DFT results

Compound	Space group	Functional	Result
GaAg₄	I4̄2m, no. 121	PET-OMat-S (machine-learned potential)	volume of the conventional unit cell 192.5 Å³; number of formula units Z 2
NiMgF₆	R3̄, no. 148	r2SCAN+U	volume of the conventional unit cell (hexagonal axes, Z = 3) 263.0 Å³